Compound	Symmetry	Functional	Result
Ta2W3Ti2	R-3m	PBEsol	cell volume (hexagonal axes) 338.9 Å³; number of atoms in the cell 21
AlGe	P-1	r²SCAN	conventional cell volume (Z = 2) 84.52 Å³
Pb5S2I6	C2/m	MS2	unit cell volume 946.9 Å³; number of atoms in the cell 26; volume per atom 36.42 Å³
Ti2RuAl2	R3m	SevenNet-0 (machine-learned potential)	cell volume (hexagonal axes) 238.9 Å³; number of formula units Z 3; volume per atom 15.93 Å³
CsNaTlPO4	I-4	r²SCAN	cell volume V 282.1 Å³; number of formula units Z 2; volume per atom 17.63 Å³
ThSn2N	P4/nmm	r2SCAN+rVV10	volume of the conventional unit cell (8 atoms) 192.2 Å³
Cd(NH3)2Br2	C2/m	r2SCAN+D4	volume of the unit cell 295.9 Å³; number of atoms in the cell 22
Be2GeSiP4	I-4	MACE-MPA-0+D3(BJ) (machine-learned potential)	cell volume (16 atoms) 265.0 Å³
TaVN	P3m1	r²SCAN	unit cell volume (Z = 1) 35.92 Å³; volume per atom 11.97 Å³
TaWMo	Fmm2	PET-OMAD-S (machine-learned potential)	volume of the conventional unit cell (Z = 4) 193.7 Å³; volume per atom 16.14 Å³
FeCo2	P4/mmm	r²SCAN	volume of the conventional unit cell 67.26 Å³; number of formula units Z 2; volume per atom 11.21 Å³
ZrSnO4	Pnc2	r²SCAN	conventional cell volume (12 atoms) 146.0 Å³